Calculated properties

rhombohedral ordered WSe$_{1.5}$S$_{0.5}$ in R3m
functional: r²SCAN
unit cell volume (hexagonal axes, 36 atoms): 763.6 Å³
volume per atom: 21.21 Å³